DFT results

SrSb2F12 [P-1] / r2SCAN+rVV10 / size of the Sb NMR quadrupolar coupling CQ: 46.7 MHz / maximum antimony nuclear quadrupole resonance (NQR) frequency: 13.2 MHz
RbKBeH4 [Cmcm] / HSE06 / theoretical VBM–CBM gap: 5.40 eV
SrCu2Ga [Pmmn] / r²SCAN / orbital-resolved DOS at EF for Sr 4d (eV⁻¹ per Sr atom): 0.52 / orbital-resolved DOS at EF for Cu 3d (eV⁻¹ per Cu atom): 0.13 / orbital-resolved DOS at EF for Ga 4s (eV⁻¹ per Ga atom): 0.037 / orbital-resolved DOS at EF for Ga 4p (eV⁻¹ per Ga atom): 0.69
KErO2 [R-3m], interstitial O (O_i) / r2SCAN with HSE06 band edges / unpaired-electron count n_unp at a net charge of +2: 2 / unpaired-electron count n_unp at a net charge of +1: 1 / unpaired-electron count n_unp at a net charge of 0: 0.00 / unpaired-electron count n_unp at a net charge of -1: 1 / unpaired-electron count n_unp at a net charge of -2: 0.00